DFT-r2SCAN run on tetragonal LiThPdGe2 (I-4m2, no. 119) finished: V_zz(Li) = -0.04 ×10²¹ V/m², lithium electric field gradient (EFG) asymmetry parameter = 0.00, absolute value of the nuclear quadrupole coupling constant of lithium = 0.040 MHz, frequency of the uppermost Li NQR line = 0.020 MHz, V_zz(Th) = 10.7 ×10²¹ V/m², thorium electric field gradient (EFG) asymmetry parameter = 0.00
r²SCAN+U run on tetragonal Ba2YWO6 (P42/m, no. 84) finished: V_zz(Y) = 5.41 ×10²¹ V/m², yttrium electric field gradient (EFG) asymmetry parameter = 0.50
DFT-r2SCAN run on monoclinic Y2Ni2Cu (C2/c, no. 15) finished: V_zz(Cu) = -3.61 ×10²¹ V/m², copper electric field gradient (EFG) asymmetry parameter = 0.32, absolute value of the nuclear quadrupole coupling constant of copper = 19.2 MHz, frequency of the uppermost Cu NQR line = 9.77 MHz
r²SCAN+rVV10 run on hexagonal Sr4OI6 (P63mc, no. 186) finished: V_zz(O) = 0.39 ×10²¹ V/m², oxygen electric field gradient (EFG) asymmetry parameter = 0.00, absolute value of the nuclear quadrupole coupling constant of oxygen = 0.243 MHz, frequency of the uppermost O NQR line = 0.073 MHz